{"compound": "epsilon-dititanium nitride", "method": "r2SCAN", "unit cell volume (Z = 2) [Å³]": 73.62, "volume per atom [Å³]": 12.27}